Ca$_4$TeSBr$_2$ [P2/m, #10] / DFT (r2SCAN) / density 3.644 g/cm³ / mean distance to the nearest neighbour 2.907 Å / lattice constant a 7.317 Å / lattice constant b 4.249 Å / lattice constant c 7.465 Å / β of the conventional cell 109.6 °